r2SCAN+rVV10 run on Ga(OH)2Cl [C2/c, monoclinic] finished: hole polaron level depth (ε_pol − E_VBM) = 2.77 eV, hole self-trapping energy = 1.00 eV
r²SCAN run on zirconium diphosphate [Pnnm, orthorhombic] finished: hole polaron level depth (ε_pol − E_VBM) = 2.39 eV, hole self-trapping energy = 0.891 eV